First-principles data

Formula  Symmetry  Theory  Result
LaPdGe  P-6m2  r2SCAN  cell volume (Z = 3) 203.6 Å³
Mg2Nb2S7  C2/m  r2SCAN  cell volume (Z = 2) 546.5 Å³; volume per atom 24.84 Å³